When normal spinel Mg₂SnO₄ is calculated with MACE-MPA-0 (machine-learned potential), the unit cell volume is 650.8 Å³ and the number of atoms in the cell is 56.
We ran PET-OMat-S (machine-learned potential) on Mn1 Sb1 Ti1 (P6₃/mmc, No. 194) and found that its unit cell volume (6 atoms) is 101.5 Å³.
We ran r2SCAN on trigonal BaSi₂ and found that its conventional cell volume (3 atoms) is 76.49 Å³ and its volume per atom is 25.50 Å³.
When Ga1 Hg1 O2 (Cmmm, No. 65) is calculated with PBE, the volume of the conventional unit cell is 290.5 Å³, the number of atoms in the cell is 16 and the volume per atom is 18.16 Å³.
We ran PBE on Mn6 Sn6 Zr1 (P6/mmm, No. 191) and found that its volume of the unit cell is 226.3 Å³ and its number of formula units Z is 1.
We ran SevenNet-l3i5 (machine-learned potential) on TaCrN2 (P4/mmm) and found that its cell volume is 39.89 Å³, its number of formula units Z is 1 and its volume per atom is 9.972 Å³.
When Ni1 Pt1 Si2 (Pmn2₁, No. 31) is calculated with PET-OMat-S (machine-learned potential), the conventional cell volume (8 atoms) is 110.6 Å³.
We ran PBE on N5 Nb2 Ru3 (R3̄m, No. 166) and found that its volume of the conventional unit cell (hexagonal axes) is 306.2 Å³ and its number of formula units Z is 3.
When Li2TeI6 (R-3) is calculated with r2SCAN+rVV10, the conventional cell volume (hexagonal axes) is 938.8 Å³ and the number of atoms in the cell is 27.
When MnCo (Pm-3m) is calculated with PET-OMat-S (machine-learned potential), the cell volume V (2 atoms) is 23.16 Å³ and the volume per atom is 11.58 Å³.
When C4 Co1 Ru1 Sc2 (P4̄m2, No. 115) is calculated with HISS, the unit cell volume (Z = 1) is 85.01 Å³ and the volume per atom is 10.63 Å³.
We ran PBE on Hf3TiCN3 (Cm) and found that its conventional cell volume is 183.5 Å³ and its number of formula units Z is 2.